DFT results

r2SCAN meta-GGA predicts that La2Ag2In3 (space group C2/m, monoclinic) has an energy above hull of 75 meV/atom, a cohesive energy of 3.44 eV/atom, a states at Fermi level of 0.61 per eV per atom, an unenhanced Sommerfeld coefficient of 10.15 mJ/(mol K²) and a density of 7.73 g/cm³.